formula	symmetry	case	method	remark	result
Co8B3C	P422, #89	-	r²SCAN	doubtful	lowest optical phonon at the zone centre (negative if imaginary) -39.61 cm⁻¹
NbRb3Po4	I-43m, #217	-	r2SCAN+rVV10	-	field gradient Vzz (Rb) -4.55 ×10²¹ V/m²; field gradient's asymmetry (Rb) 0.00; quadrupole coupling size (Rb) 14.7 MHz; highest NQR line (Rb) 7.34 MHz; field gradient Vzz (Nb) 0.00 ×10²¹ V/m²; field gradient Vzz (Po) 11.2 ×10²¹ V/m²
chalcopyrite zinc tin arsenide	-	-	r2SCAN+rVV10 with the gap of HSE06, with independent particles	-	film's extinction coefficient k at 365 nm 1.34; film's refractive index n at 365 nm 3.41
NbN2F5	Imm2, #44	-	r2SCAN and r2SCAN+rVV10	-	static permittivity 4
chalcopyrite GaInP2	-	P interstitial	r2SCAN with HSE06 band edges	-	zero phonon line (hole capture at charge 0) 0.99 eV; relaxation energy (hole capture at charge 0) 0.76 eV
AlCoCa2O6	C2/m, #12	-	vdW-DF2	-	density of states within about 0.2 eV of the Fermi level 0.468 states/eV per atom; spin polarisation near the Fermi level -98.06 %; largest spin moment on one atom 1.076 μB
AuNp2Sb4	P-4m2, #115	-	r2SCAN+rVV10	-	net moment 0.0 μB/atom
Zn3Pd2Zr	P6/mmm, #191	-	r²SCAN	-	bulk modulus 144 GPa
IrGa3	P42/mnm	holes	HSE06 with spin–orbit coupling	-	highest power factor over relaxation time (300 K) 19 ×10¹⁰ W/(m K² s); highest power factor over relaxation time (600 K) 40 ×10¹⁰ W/(m K² s); highest power factor over relaxation time (900 K) 44 ×10¹⁰ W/(m K² s)
Zr4Al11Ge	Pmmm	-	r²SCAN	-	permittivity at 633 nm (ε1) 7.3; permittivity at 633 nm (ε2) 32
CdAs2O6	P-31m	-	r²SCAN	-	rms displacement along one axis at 298 K (Cd) 0.078 Å; rms displacement along one axis at 298 K (As) 0.059 Å; rms displacement along one axis at 298 K (O) 0.073 Å
Mn2Th2Ge2C	C2/m, #12	-	r²SCAN	-	resistivity times mean free path along worst axis 59.4 ×10⁻¹⁶ Ω m²